DFT results

Au1 Cs2 Cu2 I6 (C2/m) by r2SCAN+rVV10 shifted to the HSE06 gap -> theoretical onset above band gap 0.10 eV, onset of direct absorption at 10 per μm 0.77 eV, efficiency of an ideal solar cell 0.5 μm thick by direct absorption 20.2 %
Na3 Pu1 S8 Sc3 (R-3m) by r2SCAN shifted to the HSE06 gap -> theoretical onset above band gap 0.25 eV, onset of direct absorption at 10 per μm 3.35 eV, direct absorption at 589 nm 0.00 per μm, efficiency of an ideal solar cell 0.5 μm thick by direct absorption 15.8 %